substitutional Pt on the Ni site at the NiGe(001)/Ge(001) interface, at a coverage of 1.03 × 10¹⁴ atoms cm⁻² by HSE06 (remark: the contact is strongly strained; an idealized interface; the same calculation in r2SCAN failed its lab check) → energy with respect to the main interfacial site when substituting for nickel in the fourth atomic layer of NiGe 0.00 eV, ΔE (substituting for Ni in bulk NiGe, relative to the main interface site) 0.17 eV
monoclinic ZrO2 (P21/c), Ca on Zr's site next to La on Zr's site by HSE06 (remark: the host may rearrange around Ca_Zr–La_Zr(-1)) → metastable (2−/−) thermodynamic transition level above the valence band edge 2.13 eV, metastable (2−/−) thermodynamic transition level below the conduction band edge 3.08 eV